DFT results

compound	symmetry	case	method	remark	result	observed
TiGe	#63	-	r2SCAN+rVV10	-	mass density 6.32 g cm⁻³; formation energy with respect to competing phases 33 meV per atom; cohesive energy (E_coh) 5.14 eV/atom; N(EF) 0.43 per eV per atom	TiGe (orthorhombic, Pmm2): density 5.86 g/cm³
TaWIr6	#123	-	r2SCAN	-	Ta 5d PDOS at EF (states/eV/Ta atom) 0.26; W 5d PDOS at EF (states/eV/W atom) 0.42; Ir 5d PDOS at EF (states/eV/Ir atom) 0.36	-
Hf2Cr2C3	#12	-	r2SCAN	-	magnitude of the Cr spin magnetic moment with spin-orbit coupling 1.24 μB	-
CsTlPdS2	Cm	-	PBEsol+DMFT	-	largest local d moment surviving at long times in the paramagnet 0.000 μB; max. instantaneous d moment 0.821 μB	-
1T-MnSe2	-	+1.5% biaxial strain in the (0001) plane	r2SCAN+rVV10	without LO-TO splitting	highest-frequency Γ mode without LO–TO splitting 285 cm⁻¹	-
AgRuTeO6	#163	-	r2SCAN	-	mean Bader charge on silver atoms 0.90 e; mean Bader charge on ruthenium atoms 2.08 e; mean Bader charge on tellurium atoms 3.32 e; mean Bader charge on oxygen atoms -1.05 e	-
Li2GaRhTi2O8	Cmc21	-	r2SCAN	-	mass density 4.85 g cm⁻³; formation energy with respect to competing phases 42 meV per atom; cohesive energy (E_coh) 5.55 eV/atom	-
VMoSi2C4	#156	-	WC	-	calculated VBM–CBM gap 0.0 eV	-